Computed values

crystal  symmetry  method  highest I NQR frequency [MHz]
Cs₂I₆LuNa  Fm3̄m  r2SCAN+rVV10  81.2